DFT results

| Crystal | Symmetry | Theory | Remark | Result |
|---|---|---|---|---|
| F1 Lu1 O1 | P21/c, monoclinic | DFT (r2SCAN) | - | unit cell volume (Z = 4) 159.6 Å³ |
| CuBS | R3m | r2SCAN+D4 | - | cell volume (hexagonal axes, 9 atoms) 118.1 Å³; volume per atom 13.12 Å³ |
| Ir1 O6 Sn1 Sr2 | C2/m, monoclinic | DFT (r2SCAN) | - | conventional cell volume (20 atoms) 256.5 Å³ |
| Er1 Pt1 | Pnma, orthorhombic | DFT (r2SCAN) | - | volume of the unit cell (8 atoms) 169.5 Å³; volume per atom 21.19 Å³ |
| F6 In3 Sc1 | Fmmm, orthorhombic | DFT (r2SCAN) | - | volume of the conventional unit cell 760.4 Å³; number of atoms in the cell 40 |
| Mg1 O2 Zn1 | P3m1, trigonal | MACE-MPA-0 (machine-learned potential) | - | conventional cell volume 147.2 Å³; number of atoms in the cell 12 |
| Pt3Ag4 | R-3m | DFT (r2SCAN) | - | unit cell volume (hexagonal axes, Z = 3) 338.9 Å³ |
| Sn3Ge2 | R3m | DFT (r2SCAN) | - | unit cell volume (hexagonal axes) 903.8 Å³; number of atoms in the cell 30; volume per atom 30.13 Å³ |
| Cu1 Pd2 Rh1 | R3m, rhombohedral | DFT (r2SCAN) | - | unit-cell volume (hexagonal axes, 12 atoms) 167.5 Å³; volume per atom 13.96 Å³ |
| Al1 Bi1 O6 Sc2 | R3, rhombohedral | MACE-MPA-0 (machine-learned potential) | - | unit cell volume (hexagonal axes) 359.5 Å³; number of atoms in the cell 30; volume per atom 11.98 Å³ |
| Sc2TiRh3 | P4/mmm | DFT-PBEsol | - | volume of the conventional unit cell 93.70 Å³; number of formula units Z 1 |
| Au1 Cu2 Pd1 Pt1 | Cm, monoclinic | DFT-PBEsol | - | cell volume 139.7 Å³; number of formula units Z 2 |
| PtNi2CuAl4 | P4mm | hybrid DFT (HSE06) | - | cell volume 102.4 Å³; number of atoms in the cell 8; volume per atom 12.80 Å³ |
| fcc Cu | - | SevenNet-l3i5 (machine-learned potential) | - | unit-cell volume 47.16 Å³; number of atoms in the cell 4 |
| Se1 Te1 Zn2 | R-3m, rhombohedral | DFT (r2SCAN) | - | unit cell volume (hexagonal axes) 253.3 Å³; number of formula units Z 3 |
| Fe2 Ni1 | P-3m1, trigonal | PET-OMat-S (machine-learned potential) | - | volume of the unit cell 34.17 Å³; number of formula units Z 1 |
| As6 Hg1 Si3 Zn2 | Pna21, orthorhombic | DFT (r2SCAN) | - | unit cell volume (48 atoms) 1071 Å³ |
| Mg2 S3 Sc1 | C2/m, monoclinic | DFT (r2SCAN) | - | cell volume (Z = 4) 427.2 Å³ |
| Y16RhHf15O56 | R-3m | DFT (r2SCAN) | - | cell volume V (hexagonal axes, 264 atoms) 3411 Å³ |
| Al5 Ta1 | R-3c, rhombohedral | EAM (force field) | doubtful: it relaxed to a cell whose proportions differ from the given one's by over 8% | unit-cell volume (hexagonal axes) 605.0 Å³; number of formula units Z 6; volume per atom 16.80 Å³ |
| CsAcW2O7 | P4/mmm | r2SCAN+U | - | unit cell volume (Z = 1) 172.8 Å³; volume per atom 15.71 Å³ |
| SrPtSn4 | Cmcm | DFT (r2SCAN) | - | cell volume 621.1 Å³; number of atoms in the cell 24 |
| alpha-YSF | - | DFT (r2SCAN) | - | cell volume (6 atoms) 97.32 Å³ |
| B6 Mo2 Sc1 | P6/mmm, hexagonal | PET-OMat-S (machine-learned potential) | - | unit cell volume 81.51 Å³; number of atoms in the cell 9 |